Zn₂Pb₄SeTe₅ (P3m1)
functional: PET-OMat-S (machine-learned potential)
unit cell volume: 384.0 Å³
number of formula units Z: 1